First-principles data

Formula & Space group & Method & Distance to the convex hull [meV per atom] & E_coh [eV per atom] & DOS at EF [per eV per atom] & Unenhanced Sommerfeld coefficient γ [mJ/(mol K²)] & Crystal density [g/cc] \\
\hline
rhombohedral Sr2Ni2Ge & R-3m, no. 166 & r²SCAN+rVV10 & 90 & 3.86 & 0.66 & 7.75 & 4.64 \\
orthorhombic MgRhZn4 & Pmma, no. 51 & r²SCAN & 117 & 2.40 & 0.30 & 4.26 & 7.09 \\